Calculations on Pd2DyGe2 (No. 139) with DFT-r2SCAN yield a Tc for a Coulomb pseudopotential of 0.10 with 4f moments neglected of 1.7 K and a Tc for a Coulomb pseudopotential of 0.16 with 4f moments neglected of 0.59 K.